First-principles data

crystal  method  magnitude of e²qQ/h at the Cl site [MHz]  frequency of the uppermost Cl NQR line [MHz]
bischofite (MgCl2·6H2O)  r2SCAN+rVV10  4.48  2.24